Task: estimate the r2SCAN result for orthorhombic AlBiMg₆ (space group #38).
Answer: abs(C_Q) for Bi 185 MHz and Bi NQR frequency ν_NQR (highest line) 28.8 MHz

Task: estimate the r2SCAN result for orthorhombic C₂Cr₂Sc (space group #70).
Answer: V_zz at the Sc nucleus -5.82 ×10²¹ V/m², (V_xx − V_yy)/V_zz at the Sc site 0.11, abs(C_Q) for Sc 30.9 MHz, Sc NQR frequency ν_NQR (highest line) 6.62 MHz, V_zz at the Cr nucleus -2.97 ×10²¹ V/m² and (V_xx − V_yy)/V_zz at the Cr site 0.14